{"formula": "ZrCrMo₅P₄", "sg": "Amm2", "xc": "AM05", "remark": "another spin order may be lower", "total spin moment per formula unit [μB]": 1.64}